r2SCAN run on IrCu in R-3m (remark: the magnetic order is undecided) finished: net magnetization = 0.18 Bohr magnetons per atom